crystal  space group  functional  result
tetragonal CaCsRbH₄  I4mm, tetragonal  r²SCAN+D3(BJ)  wavenumber of the lowest-lying optical phonon at the Brillouin zone centre (negative if imaginary) 55.25 cm⁻¹; average ε∞ 2.939; polarization-averaged long-wavelength refractive index 1.714; signed birefringence (nε − nω) -0.013
P4/nmm ZrSiS(001) on P63/mmc AlTi4N3(0001)  -  r²SCAN+rVV10  W_sep 3.16 J/m²; shortest nearest-neighbor distance across the interface 2.43 Å; work function of ZrSiS minus that of AlTi₄N₃ -0.01 eV